First-principles data

When monoclinic ScInCS (P2/m) is calculated with PET-OMat-S (machine-learned potential), the volume of the unit cell is 130.1 Å³ and the number of formula units Z is 2.

We ran r²SCAN on trigonal AgZn5C3 (P3) and found that its volume of the unit cell is 965.5 Å³ and its number of formula units Z is 8.

We ran SevenNet-l3i5 (machine-learned potential) on rhombohedral TaWC2 (R-3m) and found that its volume of the unit cell (hexagonal axes, Z = 3) is 130.8 Å³.

We ran r²SCAN on Ba5Bi6O18 (P321) and found that its volume of the unit cell is 477.9 Å³ and its number of atoms in the cell is 29.

We ran PBE+U on tetragonal LiCuCrF6 (P4_2nm) and found that its volume of the unit cell (Z = 2) is 203.6 Å³.

When orthorhombic Hf2TaSi6 (C222) is calculated with GGA-PBEsol, the volume of the unit cell (Z = 2) is 273.8 Å³ and the volume per atom is 15.21 Å³.

When Ni4P3 (P4/mmm) is calculated with r²SCAN, the volume of the unit cell is 96.60 Å³, the number of atoms in the cell is 7 and the volume per atom is 13.80 Å³.

When trigonal RhPt3Al6 (P3m1) is calculated with PET-OMat-S (machine-learned potential), the volume of the unit cell (10 atoms) is 161.0 Å³.

We ran HISS on rhombohedral Zr2GeC (R3m) and found that its volume of the unit cell (hexagonal axes, Z = 3) is 196.1 Å³ and its volume per atom is 16.34 Å³.

When tetragonal Ti4Mo (I4/m) is calculated with r²SCAN+rVV10, the volume of the unit cell is 166.6 Å³ and the number of atoms in the cell is 10.

When tetragonal SrCaPb2S4 (P4/nmm) is calculated with r²SCAN, the volume of the unit cell is 418.2 Å³ and the number of formula units Z is 2.

We ran GGA-PBEsol on Pb4Cd4Se2Te3S3 (Pm) (remark: doubtful: the cells may differ in a second way, such as a distortion that only some of them made, so their differences needn't come from the stated change) and found that its volume of the unit cell is 448.8 Å³ and its number of atoms in the cell is 16.